Within MACE-MPA-0+D3(BJ) (machine-learned potential), Te$_2$S (C2, no. 5) (remark: doubtful: the cell and its end members may not have kept one structure) is found to have a mixing energy relative to S and Te in the P3121 structure of 44.44 meV/atom.